DFT results

VCrGaN (P-3m1) by r²SCAN => average atomic basin volume of vanadium from Bader analysis 9.7 Å³, average atomic basin volume of chromium from Bader analysis 10.0 Å³, average atomic basin volume of gallium from Bader analysis 17.5 Å³, average atomic basin volume of nitrogen from Bader analysis 9.8 Å³
Hf2Ni7 (C2/m) by r²SCAN => stiffness coefficient c46 14.7 GPa
V3W2Ru (P4/mmm) by r²SCAN => EFG tensor eigenvalue Vzz for W 6.71 ×10²¹ V/m², ηQ(W) 0.00, EFG tensor eigenvalue Vzz for Ru -5.16 ×10²¹ V/m², ηQ(Ru) 0.00, magnitude of CQ(Ru) 57.4 MHz, frequency of the uppermost Ru NQR line 17.2 MHz
LaCuTeS (P2_1/c) by HSE06 => theoretical min. direct gap 1.04 eV, theoretical Eg^SOC 0.84 eV